Calculated properties

Sn3GeO8 (C2/m) was studied in MACE-MPA-0 (machine-learned potential), where its unit cell volume equals 283.3 Å³, its number of atoms in the cell equals 24 and its volume per atom equals 11.80 Å³.
Within HSE06, InAl3As3Sb (R3m) is found to have a unit cell volume (hexagonal axes, 24 atoms) of 618.9 Å³.
Gd3Co (Pnma) was studied in r2SCAN, where its unit cell volume equals 427.7 Å³ and its number of atoms in the cell equals 16.
Within r2SCAN, Co4In3Sn4Pb (Amm2) is found to have a unit cell volume (Z = 2) of 443.3 Å³.
Within PBEsol, GaBNP (Pmn21) is found to have a unit cell volume (8 atoms) of 92.84 Å³.
Within PBEsol, CuZn2O3 (C2) is found to have a unit cell volume of 279.3 Å³ and a number of formula units Z of 4.
Within MS-PBEl, VNbC2 (Pmm2) is found to have a unit cell volume of 41.75 Å³, a number of formula units Z of 1 and a volume per atom of 10.44 Å³.
Within r2SCAN, UAu2Bi7 (C2/m) is found to have a unit cell volume of 1312 Å³, a number of formula units Z of 4 and a volume per atom of 32.80 Å³.